* Mg8Rh2Ag (C2/m): r²SCAN E_hull 18 meV/atom, cohesive energy (E_coh) 2.77 eV per atom, density of states at the Fermi level 0.32 per eV per atom, unrenormalized Sommerfeld coefficient γ0 8.4 mJ/(mol K²), theoretical density 4.21 g cm⁻³
* Ca₂Pt₇Si₁₂ (P3̄): r²SCAN E_hull 118 meV/atom, cohesive energy (E_coh) 5.32 eV per atom, density of states at the Fermi level 0.26 per eV per atom, unrenormalized Sommerfeld coefficient γ0 13.0 mJ/(mol K²), theoretical density 8.68 g cm⁻³, E_form (SOC) -0.561 eV per atom
* Cs3NaLa2Ru2O12 (P-4m2): PBEsol+DMFT linear specific heat coefficient γ 46.06 mJ/(mol K²)
* La₂Pt₅B (I4mm): r²SCAN E_hull 72 meV/atom, cohesive energy (E_coh) 6.29 eV per atom, density of states at the Fermi level 0.23 per eV per atom, unrenormalized Sommerfeld coefficient γ0 4.32 mJ/(mol K²), theoretical density 13.29 g cm⁻³, E_form (SOC) -0.935 eV per atom
* Mn₃NiP₂ (Pmc2₁): r²SCAN E_hull 0.0 meV/atom, cohesive energy (E_coh) 4.13 eV per atom, density of states at the Fermi level 0.16 per eV per atom, unrenormalized Sommerfeld coefficient γ0 2.22 mJ/(mol K²), theoretical density 6.24 g cm⁻³
* a-Zr-Zn-O (cation ratio Zr:Zn = 63:37): r2SCAN+rVV10 (remark: a learned potential made the glass) vibrational entropy at room temperature 2.43 k_B per atom, E_ZPE 64.6 meV/atom
* a-Ti-Nb-Bi-Te-O (cation ratio Ti:Nb:Bi:Te = 40:11:8:41): r2SCAN+rVV10 (remark: a learned potential made the glass) vibrational entropy at room temperature 2.53 k_B per atom, E_ZPE 67.5 meV/atom
* Hf₅PdZn₄ (P4/mmm): r²SCAN E_hull 42 meV/atom, cohesive energy (E_coh) 4.48 eV per atom, density of states at the Fermi level 0.43 per eV per atom, unrenormalized Sommerfeld coefficient γ0 10.1 mJ/(mol K²), theoretical density 11.79 g cm⁻³, E_form (SOC) -0.300 eV per atom
* Pd₃Co₂In₂ (C2/m), +1.5% biaxial strain in the (100) plane: PBEsol+DMFT linear specific heat coefficient γ 69.118 mJ/(mol K²)
* CaNiRhP₂ (I4̄m2): r²SCAN E_hull 58 meV/atom, cohesive energy (E_coh) 4.74 eV per atom, density of states at the Fermi level 0.53 per eV per atom, unrenormalized Sommerfeld coefficient γ0 6.25 mJ/(mol K²), theoretical density 5.87 g cm⁻³
* Sc₆PdAl₃ (P2₁/m): r²SCAN E_hull 56 meV/atom, cohesive energy (E_coh) 4.36 eV per atom, density of states at the Fermi level 0.84 per eV per atom, unrenormalized Sommerfeld coefficient γ0 19.7 mJ/(mol K²), theoretical density 3.77 g cm⁻³
* Hf3TaNi12 (P4/mmm): r²SCAN E_hull 72 meV/atom, cohesive energy (E_coh) 5.57 eV per atom, density of states at the Fermi level 0.73 per eV per atom, unrenormalized Sommerfeld coefficient γ0 27.4 mJ/(mol K²), theoretical density 11.79 g cm⁻³, E_form (SOC) -0.398 eV per atom
* LaScGa₃ (Cmcm): r²SCAN E_hull 39 meV/atom, cohesive energy (E_coh) 4.02 eV per atom, density of states at the Fermi level 0.39 per eV per atom, unrenormalized Sommerfeld coefficient γ0 4.55 mJ/(mol K²), theoretical density 5.82 g cm⁻³
* Ba3Al2SnSi (Imm2): r²SCAN E_hull 23 meV/atom, cohesive energy (E_coh) 3.57 eV per atom, density of states at the Fermi level 0.36 per eV per atom, unrenormalized Sommerfeld coefficient γ0 5.95 mJ/(mol K²), theoretical density 4.29 g cm⁻³, E_form (SOC) -0.539 eV per atom
* alpha-VTeO₄: r2SCAN+U+rVV10 Cv (T = 50 K) 18.6 J/(mol K), Cv (T = 100 K) 46.8 J/(mol K), Cv (T = 200 K) 87.0 J/(mol K), Cv (T = 298 K) 109.8 J/(mol K), Cv (T = 600 K) 136.2 J/(mol K), Cv (T = 1000 K) 144.6 J/(mol K)
* V₆Mo₃Mn (P2₁/m): r²SCAN E_hull 35 meV/atom, cohesive energy (E_coh) 4.92 eV per atom, density of states at the Fermi level 0.81 per eV per atom, unrenormalized Sommerfeld coefficient γ0 19.0 mJ/(mol K²), theoretical density 7.79 g cm⁻³
* Re₅Fe (Cmmm), on the lattice of Mn5Fe: PBEsol+DMFT linear specific heat coefficient γ 15.924 mJ/(mol K²)
* Sr₂Au₇Ga₁₂ (P3̄): r²SCAN E_hull 45 meV/atom, cohesive energy (E_coh) 3.30 eV per atom, density of states at the Fermi level 0.33 per eV per atom, unrenormalized Sommerfeld coefficient γ0 16.6 mJ/(mol K²), theoretical density 9.67 g cm⁻³, E_form (SOC) -0.390 eV per atom
* SrCa₂Te₃ (P3̄m1): PET-OMAD-S (machine-learned potential) min. optical phonon freq. at Γ (imag. as negative) 68.22 cm^-1, average linear thermal expansion coefficient at room temperature 18.07 10⁻⁶/K, basal-plane linear expansion coefficient α⊥ at room temperature 14.70 10⁻⁶/K, linear expansion coefficient α∥c at room temperature 24.80 10⁻⁶/K, overall Grueneisen parameter (T = 300 K) 1.547, heat capacity at constant pressure (300 K) 149.16 J/(mol K)
* Sr₂Au₃In (Fmmm): r²SCAN E_hull 56 meV/atom, cohesive energy (E_coh) 3.42 eV per atom, density of states at the Fermi level 0.59 per eV per atom, unrenormalized Sommerfeld coefficient γ0 8.40 mJ/(mol K²), theoretical density 9.16 g cm⁻³, E_form (SOC) -0.717 eV per atom
* TaFeB₂ (Pnma): r²SCAN E_hull 0.0 meV/atom, cohesive energy (E_coh) 6.84 eV per atom, density of states at the Fermi level 0.18 per eV per atom, unrenormalized Sommerfeld coefficient γ0 1.72 mJ/(mol K²), theoretical density 11.08 g cm⁻³, E_form (SOC) -0.591 eV per atom
* Ru₂GaAl (P4/mmm): r²SCAN min. optical phonon freq. at Γ (imag. as negative) 147.2 cm^-1, average linear thermal expansion coefficient at room temperature 8.624 10⁻⁶/K, overall Grueneisen parameter (T = 300 K) 2.017, heat capacity at constant pressure (300 K) 94.80 J/(mol K), entropy at 298.15 K 114.32 J/(mol K)
* Ba5In4Te4S7 (Imm2): r2SCAN+rVV10 Cv (T = 50 K) 218 J/(mol K), Cv (T = 100 K) 358 J/(mol K), Cv (T = 200 K) 450 J/(mol K), Cv (T = 298 K) 476 J/(mol K), Cv (T = 600 K) 492 J/(mol K), Cv (T = 1000 K) 496 J/(mol K)
* BaTaF₇ (Pa3̄): r²SCAN entropy of lattice vibrations at 50 K 27.0 J/(mol K), entropy of lattice vibrations at 100 K 75.6 J/(mol K), entropy of lattice vibrations at 200 K 162.0 J/(mol K), entropy of lattice vibrations at 298 K 231.3 J/(mol K), entropy of lattice vibrations at 600 K 372.6 J/(mol K), entropy of lattice vibrations at 1000 K 483.3 J/(mol K)